Computed values

Compound & Space group & Case & Theory & Remark & Result \\
\hline
BaCaSb₂Sn & Cmc2₁ & at 300 K & r2SCAN+rVV10 & - & median mean free path (MFP) of heat-conducting phonons 14 nm; median group speed of heat-conducting phonon modes 1.5 km/s; median heat-carrier lifetime 8.4 ps \\
Sr5SSe4 & Immm & - & r2SCAN & doubtful & electron effective mass m* 0.40 m_0 \\
K2Po5 & C2/m & - & r2SCAN+rVV10 & - & N_6p(EF) of Po in states/(eV·Po atom) 0.13 \\
Ge₃Ti₃V₂ (101̄2) surface & P6₃/mcm & - & r2SCAN & - & E_vac − EF 4.32 eV \\
BaMg₂Zn₉ & R3̄m & - & r2SCAN & - & mean Bader atomic volume of barium 23.9 Å3; mean Bader atomic volume of magnesium 7.3 Å3; mean Bader atomic volume of zinc 19.4 Å3 \\
CrLaMnO₈Sr₃ & Amm2 & at 300 K & r2SCAN+U & - & wavenumber below which modes carry 50% of the heat in a polycrystal with 100 nm grains 85 cm-1; wavenumber below which modes carry 90% of the heat in a polycrystal with 100 nm grains 343 cm-1 \\
crystalline Ti3MoC4 on amorphous HfO2 with 4.5 O/nm² between them & - & - & r2SCAN & a learned potential made the glass & work function Φ of the detached electrode 4.973 eV \\
SSe₂Zn₃ & Cc & - & HSE06 & - & calculated energy band gap 2.68 eV \\